## MgScZr₆ [Amm2]
DFT-r2SCAN results
zz component of the Sc electric-field-gradient tensor in its principal axis system: 2.52 ×10²¹ V/m²
EFG asymmetry (Sc): 0.49
magnitude of the Sc quadrupole coupling constant: 13.4 MHz
max. NQR freq. (Sc): 2.81 MHz
zz component of the Mg electric-field-gradient tensor in its principal axis system: 0.87 ×10²¹ V/m²
EFG asymmetry (Mg): 0.24

## InP0.375Sb0.625/In0.5625Ga0.4375Sb on InAs0.375Sb0.625(001)
HSE06+SOC results
barrier height for holes going from InP₀.₃₇₅Sb₀.₆₂₅ to In₀.₅₆₂₅Ga₀.₄₃₇₅Sb: -0.178 eV
calculated band gap Eg of In₀.₅₆₂₅Ga₀.₄₃₇₅Sb: 0.145 eV

## Gd₀.₃₇₅Y₀.₆₂₅NbO₄ [C2/c], substitutionally disordered alloy
DFT-r2SCAN results
mean first-shell distance R for Gd–O pairs: 2.39 angstrom
mean first-shell distance R for Y–O pairs: 2.36 angstrom

## Cl₄NaTlZn [P2₁/m]
DFT-HSE06 results
calculated electronic band gap: 5.24 eV

## LaMnFeP2 [I-4m2]
DFT-r2SCAN results
⟨μ_spin(Mn)⟩ including induced moments: 3.38 μ_B
⟨μ_spin(Fe)⟩ including induced moments: 2.28 μ_B

## LaMnSi2 [Pnma]
DFT-r2SCAN results
⟨μ_spin(Mn)⟩ including induced moments: 3.4 μ_B

## alpha'-O₄SiSr₂
DFT-r2SCAN results
electron band mass: 0.45 m0

## Ge₆Mn₆Y [Immm]
DFT-r2SCAN results
zz component of the Y electric-field-gradient tensor in its principal axis system: -2.10 ×10²¹ V/m²
EFG asymmetry (Y): 0.41

## hexagonal NbGe₂(101̄0) on tetragonal LaOF(100)
r2SCAN+rVV10 results
smallest cross-interface atomic separation: 1.93 angstrom
interfacial dipole shift: 1.74 eV

## Ta2Pt2InGa [P-4m2]
DFT-HSE06 results
calculated minimum direct energy gap: 1.49 eV

## CaGe₃La₂Pd₄ [P4̄m2]
DFT-r2SCAN results
unscreened Drude plasma energy: 3.54 eV
smallest principal Drude plasma energy ħω_p: 2.88 eV
lowest bulk plasmon energy: 12.71 eV
plasmonic figure of merit −ε′/ε″ at 633 nm: 0.03
opaque-surface solar absorptance α_sol: 47 %
visible transmittance T_vis at a film thickness of 10 nm: 36 %

## LaIrPb2 [Cmcm]
rev-vdW-DF2 results
N(E) within ~0.2 eV of EF: 0.623 states/eV per atom

## Al₄IrPd₃ [R3], neutral vacant iridium site, 32-atom cell, μi = μi(pure element)
DFT-HSE06 results
remark: doubtful: it includes the strain energy of another functional's geometry
formation energy: 2.60 eV

## double perovskite MnNiO₆Sc₂
DFT-PBEsol results
largest local spin magnetic moment μ_spin: 2.784 μ_B

## CuGe₁₂P₃Si₁₆ [P1]
DFT-HSE06 results
calculated minimum direct energy gap: 0.80 eV
calculated band gap in the presence of spin-orbit coupling: 0.58 eV

## Co2Sn5 [C2/c]
DFT-r2SCAN results
modulus of elasticity in shear: 32 GPa
Young's modulus E: 85 GPa